First-principles data

- GaSiAsS (R3m): HSE06+D3 unit cell volume (hexagonal axes) 255.8 Å³, number of atoms in the cell 12
- BeCN$_{2}$ (I$\bar{4}$2d): HSE06 conventional cell volume 302.7 Å³, number of atoms in the cell 32, volume per atom 9.460 Å³
- LiBaGaP$_{2}$ (C2/m): PBEsol volume of the conventional unit cell 428.7 Å³, number of formula units Z 4
- Hf$_{2}$Nb$_{2}$Al$_{3}$ (P6/mmm): PBEsol unit-cell volume (7 atoms) 122.8 Å³
- Co$_{3}$Fe (Pm$\bar{3}$m): PBEsol unit cell volume (4 atoms) 42.48 Å³
- Ra2GeO4 (Pnma): r2SCAN unit cell volume (28 atoms) 507.4 Å³
- SrCu3O4 (Cmmm): PBEsol (remark: doubtful) unit cell volume 210.3 Å³, number of atoms in the cell 16
- Co2HfSi2 (I4/mmm): LDA cell volume V 126.5 Å³, number of atoms in the cell 10